Computed values

According to DFT-r2SCAN, manganese(III) sulfide (Mn2S3) (space group R3̄) has an E_hull of 39 meV/atom, a crystal binding energy relative to isolated atoms of 3.94 eV per atom, a Fermi-level density of states of 0.29 per eV per atom, a Sommerfeld constant without mass enhancement of 3.40 mJ/(mol K²) and a crystal density of 3.72 g/cm^3.

According to DFT-r2SCAN, Ce1 In1 Ni1 (space group P6̄2m) has an E_hull of 0.0 meV/atom, a crystal binding energy relative to isolated atoms of 4.16 eV per atom, a Fermi-level density of states of 1.41 per eV per atom, a Sommerfeld constant without mass enhancement of 9.93 mJ/(mol K²) and a crystal density of 8.20 g/cm^3.

According to DFT-r2SCAN, Mg2NbIn4 (space group I4/mmm) has an E_hull of 46 meV/atom, a crystal binding energy relative to isolated atoms of 2.87 eV per atom, a Fermi-level density of states of 0.46 per eV per atom, a Sommerfeld constant without mass enhancement of 7.56 mJ/(mol K²) and a crystal density of 6.29 g/cm^3.

According to DFT-r2SCAN, Ca2 Co1 Ir1 N2 (space group Pmmm) has an E_hull of 1 meV/atom, a crystal binding energy relative to isolated atoms of 5.00 eV per atom, a Fermi-level density of states of 0.21 per eV per atom, a Sommerfeld constant without mass enhancement of 2.88 mJ/(mol K²), a crystal density of 6.32 g/cm^3 and a formation energy per atom including spin-orbit coupling of -0.727 eV per atom.